Simulation summary

| compound | space group | system | theory | remark | result |
|---|---|---|---|---|---|
| Ir3Si5 | P21/c, #14 | - | r²SCAN with HSE06 band edges | - | p type limit above valence band 0.05 eV; n type limit below conduction band 0.26 eV |
| Ba5La3Te8 | R-3m, #166 | - | r²SCAN+rVV10 | - | states at Fermi level with spin-orbit coupling 0.44 per eV per atom |
| S4Se4Sn2TiZr | C2/m, #12 | - | r²SCAN+D3(BJ) | - | formation energy -1.0 eV per atom |
| Ca3SnO (100)/AlF3 (01-12) stack, coincidence cell 2 | - | - | r²SCAN+rVV10 | - | work of separation 1.18 J/m²; shortest distance across 1.76 Å; interface dipole -2.38 eV |
| FeMn2Ta3 | P4/mmm, #123 | - | PBEsol+DMFT | - | largest lasting moment of a d shell in the paramagnet 0.616 μB; largest instantaneous moment of a d shell 1.774 μB; mass enhancement of the quasiparticles 1.543 |
| antifluorite Mg2Ge | Fm-3m | - | r²SCAN | - | distance to the next valence band 0.00 eV |
| In0.1875Al0.125Ga0.6875As–In0.6875Al0.125Ga0.1875As0.5P0.5 heterointerface, (001) orientation, at the in-plane lattice constant of GaAs | - | - | HSE06 with spin–orbit coupling | - | electron barrier from the first layer into the second -0.0869 eV; hole barrier from the first layer into the second 0.131 eV; calculated first layer's gap 1.23 eV; calculated second layer's gap 1.27 eV |
| Y3PtGa3Sn2 | P-62m | - | r²SCAN | - | field gradient Vzz (Y) 1.19 ×10²¹ V/m²; field gradient's asymmetry (Y) 0.74; field gradient Vzz (Ga) -6.51 ×10²¹ V/m²; field gradient's asymmetry (Ga) 0.24; quadrupole coupling size (Ga) 26.9 MHz; highest NQR line (Ga) 13.6 MHz |
| Cu2Ni3Y | P6/mmm, #191 | - | r²SCAN | - | volume 14 Å³ per atom |
| LaPPt | P-6m2, #187 | - | r²SCAN | - | interband ε2 (0.5 eV) 18; interband ε2 (0.75 eV) 12; interband ε2 (1 eV) 5.6; interband ε2 (1.25 eV) 7.1; interband ε2 (1.5 eV) 20; interband ε2 (2 eV) 13 |
| HgKPuSe3 | Cmcm, #63 | - | r²SCAN+rVV10 | - | magnetisation 0.34 T |
| Al3PtTi12 | P4/mmm, #123 | - | r²SCAN | - | states at Fermi level with spin-orbit coupling 1.04 per eV per atom; cohesive energy with spin-orbit coupling 4.81 eV/atom |
| AgBa2CaSr | P4/mmm, #123 | - | r²SCAN | - | quadrupole coupling size (Sr) 2.06 MHz; highest NQR line (Sr) 0.343 MHz; field gradient Vzz (Ca) -3.45 ×10²¹ V/m²; field gradient's asymmetry (Ca) 0.00; quadrupole coupling size (Ca) 3.40 MHz; highest NQR line (Ca) 0.729 MHz |
| CoGe2Si2Ti | R3m, #160 | - | GGA-PBEsol | - | lowest optical phonon at the zone centre (negative if imaginary) 145.1 cm⁻¹; resistivity from phonons at 300 K (in the basal plane) 27.81 μΩ cm; resistivity from phonons at 300 K (along c) 21.84 μΩ cm; electron-phonon coupling constant λ 0.309; electrons' mean free path at 300 K 7.270 nm |
| GaScTe3 | Cmc21, #36 | - | r²SCAN+rVV10 | - | bulk modulus 28 GPa |
| Al2Hf3Nb | C2/m, #12 | - | vdW-DF-cx | - | density of states within about 0.4 eV of the Fermi level 0.815 states/eV per atom |
| C16H12AgClN2O4S | P-1 | - | r²SCAN+rVV10 | - | elastic constant (C11) 21.0 GPa; elastic constant (C12) 5.9 GPa; elastic constant (C13) 13.3 GPa; elastic constant (C22) 22.7 GPa; elastic constant (C23) 11.3 GPa; elastic constant (C33) 21.2 GPa |
| CaInSnSr | F-43m, #216 | - | r²SCAN | - | plasma frequency 5.78 eV; rms Fermi velocity 8.46 ×10⁵ m/s; resistivity times mean free path 12.8 ×10⁻¹⁶ Ω m² |
| Gd6O12W | R-3, #148 | 300 K | r²SCAN | - | median free path (heat carriers) 46 nm; median speed (heat carriers) 2.7 km/s; median lifetime (heat carriers) 14 ps |
| Al2S2Te | I41md, #109 | - | r²SCAN+rVV10 | - | density 3.24 g/cm³; energy above competing phases -7 meV/atom; cohesive energy 4.24 eV/atom |
| Ca2INiO6 | P21/c, #14 | - | r²SCAN+U | - | states at the Fermi level per eV per atom of its element (Ca 3d) 0.006; states at the Fermi level per eV per atom of its element (Ni 3d) 0.051; states at the Fermi level per eV per atom of its element (I 5p) 0.001; states at the Fermi level per eV per atom of its element (O 2p) 0.084 |
| O6RuSr3 | R-3, #148 | - | r²SCAN | - | formation energy -2.3 eV per atom |
| C4H6N8O8 | P21, #4 | - | r²SCAN+rVV10 shifted to the HSE06 gap | - | refractive index at long wavelengths 1.72; electronic permittivity 2.97; refractive index at 589 nm 1.75; birefringence at long wavelengths 0.137; birefringence at 589 nm 0.147; Abbe number 34 |
| AgLi2PaS4 | P2/m, #10 | - | r²SCAN | - | distance to the next valence band 0.44 eV |
| Au5Y2Zn3 | Cmc21, #36 | - | r²SCAN | - | volume 19 Å³ per atom |
| Ni2CrTi3(PO4)6 | R3 | - | r²SCAN+U shifted to the HSE06 gap | - | calculated onset above band gap 0.00 eV; onset of direct absorption at 10 per μm 1.47 eV; direct absorption at 589 nm 0.00 per μm; efficiency of an ideal solar cell 0.5 μm thick by direct absorption 11.8 % |
| AlAs5Ga4 | I-4, #82 | (001) biaxial strain, ε = +1.5% | r²SCAN | - | electron effective mass 0.06 electron masses |
| MnPtO4 | Cmmm | - | r²SCAN+U | has imaginary modes | most imaginary phonon frequency -71 cm-1 |
| Ge4MoRu | Cm, #8 | - | HSE | - | density 8.48 g/cm³; energy above competing phases 154 meV/atom |
| Ag2GaMg4 | R-3m, #166 | - | r²SCAN | metallic, and in good metals electrons carry most of the heat | bulk over shear modulus 2.80; longitudinal sound speed 4.17 km/s; transverse sound speed 2.05 km/s; mean sound speed 2.30 km/s; Debye temperature 252 K; minimum lattice thermal conductivity 0.62 W/(m K) |
| MnIr (112)/Mg2Sn (110) stack | - | - | r²SCAN+rVV10 | - | shortest distance across 2.73 Å; interface dipole 0.31 eV |
| Fm-3m Al(110) on Pca21 CoAsS(100), fit 4 | - | - | r²SCAN+rVV10 | this method failed a lab check: work of separation | work of separation 1.74 J/m² |